{"compound": "monoclinic KNaMg₂Si₄O₁₀F₂", "space_group": "C2/m", "system": "window: 50 120", "method": "HSE06", "HSE06-calculated position of the strongest infrared absorption line in the range 50 to 120 cm⁻¹ [cm-1]": 94, "HSE06 infrared intensity of the strongest line in the 50–120 cm⁻¹ range [km/mol per formula unit]": 98, "ΣI_IR/V (50–120 cm⁻¹, HSE06) [km/mol per Å³]": 0.81, "intensity of the strongest IR band between 50 and 120 cm⁻¹ relative to the total intensity of the whole IR spectrum (HSE06) [%]": 1, "ω_max(Γ) in HSE06 without LO-TO splitting [cm-1]": 1155}